DFT results

crystal & space group & system & functional & remark & result \\
\hline
PuRuB2 & Pnma & - & r2SCAN & - & shear modulus G 118 GPa; E-modulus 295 GPa; transverse contraction ratio 0.25; theoretical density 12.2 g/cm^3; incompressibility K 195 GPa; universal elastic anisotropy (A_U) 0.15 \\
RbBiZnF6 & P-31c & - & HSE06 & - & calculated band gap 5.92 eV \\
Y4CoPd3 & P4/mmm & - & r2SCAN & - & ρ × λ (worst axis) 29.3 ×10⁻¹⁶ Ω m² \\
Ag2CuPt2O6 & C2/m & - & r2SCAN shifted to the HSE06 gap & - & n_∞ 2.35; ε_∞ 5.53; optical constant n at 589 nm 2.47; optical birefringence (λ → ∞) 0.204; birefringence value (Δn) at λ = 589 nm 0.241; E_onset (direct absorption, α = 1/μm) 2.80 eV \\
LiEu2RuO6 & P21/c & - & r2SCAN & - & average Bader volume per Li atom 2.9 Å3; average Bader volume per Eu atom 14.7 Å3; average Bader volume per Ru atom 9.4 Å3; average Bader volume per O atom 12.4 Å3 \\
Ca2Zn7Al & P-4m2 & - & r2SCAN & - & average Bader volume per Ca atom 14.5 Å3; average Bader volume per Zn atom 20.3 Å3; average Bader volume per Al atom 15.0 Å3 \\
sinoite (disilicon dinitride oxide) & - & N–F defect pair (N(O)–F(O)) & HSE06 & - & total magnetisation (charge state +1) 1 μ_B; total magnetisation (charge state 0) 0 μ_B \\
ZrSi on Si(110), with segregated Ge & - & - & r2SCAN with HSE06 band edges & this method failed its lab check & electron Schottky barrier 0.31 eV; hole Schottky barrier 0.81 eV \\